Simulation summary

Q: What does r²SCAN give for AgBSe2(101) surface in I-42d, no. 122 (Ag-terminated, with Se beneath, from the bulk band edges)?
A: The surface IP is 4.96 eV.

Q: What does rev-vdW-DF2 give for BaCu2Bi4 in Cmmm, no. 65 (remark: doubtful)?
A: The electronic density of states near the Fermi level (within about 0.2 eV) is 0.478 states/eV per atom.

Task: estimate the r2SCAN+rVV10 result for C7H4FeN3O2S2 in P-1, no. 2.
Answer: mean Fe Bader volume 11.2 Å^3, mean C Bader volume 10.1 Å^3, mean O Bader volume 17.2 Å^3, mean N Bader volume 12.9 Å^3, mean H Bader volume 6.4 Å^3 and mean S Bader volume 26.7 Å^3

Q: What does r2SCAN+rVV10 shifted to the HSE06 gap give for Mg2SiSe4 in I-42m, no. 121?
A: The n∞ is 2.21, the high-frequency dielectric constant ε∞ is 4.89, the refractive index at 589 nm is 2.31, the long-wavelength refractive-index anisotropy is 0.055, the birefringence at 589 nm is 0.056 and the constringence is 17.

Task: estimate the r²SCAN result for AlRhO2 in P63/mmc, no. 194.
Answer: ε″ (interband, 0.5 eV) 19, ε″ (interband, 0.75 eV) 11, ε″ (interband, 1 eV) 5.0, ε″ (interband, 1.25 eV) 3.0, ε″ (interband, 1.5 eV) 2.4 and ε″ (interband, 2 eV) 2.3

Task: estimate the HSE06 result for the In 3d5/2 core level of InAs.
Answer: binding energy EB (E_VBM = 0) 441.29 eV

Task: estimate the r²SCAN result for Ca2MgPAs in Cmc21, no. 36 (+2.4% biaxial strain in the (010) plane) (remark: without LO-TO splitting).
Answer: ω_max(Γ) 334 cm-1

Q: What does PBEsol+D3(BJ) give for Ga8P3Sb5 in P3m1, no. 156 (remark: doubtful: it includes the strain energy of another functional's geometry)?
A: The formation energy is -0.10 eV/atom.